{"compound": "RaRu₂Xe₅F₂₂", "space_group": "Fmmm", "method": "DFT (r2SCAN)", "calculated direct band gap [eV]": 2.36, "calculated band-gap energy (incl. SOC) [eV]": 2.00}
{"compound": "NiMnO(BO3)", "space_group": "Pc", "method": "r2SCAN+U", "me* (DOS) [mₑ]": 7.8, "electron effective density of states (Nc) at room temperature [cm^-3]": 5.5e+20, "energy separation to the next conduction band of the same spin [eV]": 0.00, "hole effective mass mp* [mₑ]": 5.0, "hole density-of-states effective mass [mₑ]": 6.0, "300 K effective density of valence-band states NV [cm^-3]": 3.7e+20}
{"compound": "amorphous germanium-antimony-tellurium (13 at.% Ge, 14 at.% Sb and 73 at.% Te)", "method": "r2SCAN+rVV10", "remark": "a learned potential made the glass; its conductivities tend to be high", "glass-limit thermal conductivity at room temperature from Cahill's formula [W/mK]": 0.25, "high-temperature minimum thermal conductivity (Cahill model) [W/mK]": 0.25, "longitudinal sound velocity vl [km/s]": 2.29, "transverse sound speed cT [km/s]": 1.25}
{"compound": "C₉H₁₆O₅S", "space_group": "P2₁", "method": "r2SCAN+rVV10", "effective mass of holes in the b direction [mₑ]": 18}
{"compound": "ZrMnAu₂", "space_group": "F-43m", "method": "DFT (r2SCAN)", "volumetric mass density [g/cm^3]": 12.72, "E_compound − E_competing phases [meV atom⁻¹]": 205, "crystal binding energy relative to isolated atoms [eV per atom]": 4.27, "N(EF) [per eV per atom]": 0.12}
{"compound": "Ba₂OsH₆", "space_group": "Fm-3m", "system": "electrons", "method": "r2SCAN + spin-orbit coupling", "Seebeck coefficient α for a doping density of 1e+18/cm³ at room temperature [μV K⁻¹]": -712, "Seebeck coefficient α for a doping density of 1e+19/cm³ at room temperature [μV K⁻¹]": -514, "Seebeck coefficient α for a doping density of 1e+20/cm³ at room temperature [μV K⁻¹]": -315, "Seebeck coefficient α for a doping density of 1e+21/cm³ at room temperature [μV K⁻¹]": -114}
{"compound": "Na₂CuZrO₄", "space_group": "C2/m", "method": "r2SCAN+U", "largest atomic magnetic moment [μB]": 0.68, "saturation magnetic polarisation Js [T]": 0.00, "energy gain of the FM state over the most stable alternative spin configuration [meV per magnetic atom]": -1}
{"compound": "Ba₃MgRh₂O₉", "space_group": "P6₃/mmc", "system": "T = 300 K", "method": "DFT (r2SCAN)", "50% thermal conductivity accumulation frequency [cm-1]": 54, "90% thermal conductivity accumulation frequency [cm-1]": 164}
{"compound": "InSbSe₃", "space_group": "Cmc2₁", "method": "r2SCAN+rVV10 and r2SCAN", "Fröhlich α (electrons)": 0.618, "stabilisation energy of the electron polaron [meV]": 13, "polaron mass for electrons [mₑ]": 0.30, "Fröhlich coupling constant α for holes": 0.793, "h⁺ polaron binding energy [meV]": 17, "effective mass of the hole polaron [mₑ]": 0.51}
{"compound": "RbK2Tl2In2I7", "space_group": "I4/mmm", "method": "hybrid DFT (HSE06)", "average volume per atom [Å³ per atom]": 45.5}
{"compound": "GdDyCu₂O₄", "space_group": "P-3m1", "method": "r2SCAN shifted to the HSE06 gap", "real part of the refractive index at 589 nm with the electric field perpendicular to c": 2.23, "refractive index along the c axis at 589 nm": 2.05}
{"compound": "CsTlOsO₄", "space_group": "I-4", "method": "r2SCAN+rVV10", "energy separation between the two highest valence bands [eV]": 1.00}